Compound & Symmetry & Theory & Formation energy from the elements [eV/atom] \\
\hline
rhombohedral ordered Zr$_{0.75}$Ti$_{0.25}$N & R$\bar{3}$m, #166 & r2SCAN meta-GGA & -1.90 \\